DFT results

With rigid-ion Morse (force field), we obtain for SnSi3O8 in #10 a unit-cell volume of 110.2 Å³, a number of atoms in the cell of 12 and a volume per atom of 9.181 Å³.

With SevenNet-l3i5 (machine-learned potential), we obtain for KLaSn2O6 in #123 a cell volume (10 atoms) of 138.4 Å³ and a volume per atom of 13.84 Å³.